CuRh4Ca2Sb3 (P-4m2, no. 115); r2SCAN meta-GGA; single-crystal elastic constant C11 137 GPa; single-crystal elastic constant C12 83.7 GPa; single-crystal elastic constant C13 110 GPa; single-crystal elastic constant C33 166 GPa; single-crystal elastic constant C44 33.9 GPa; single-crystal elastic constant C66 39.2 GPa
ZnPmSbO (P4/nmm, no. 129); r2SCAN meta-GGA; formation energy per atom -1.86 eV atom⁻¹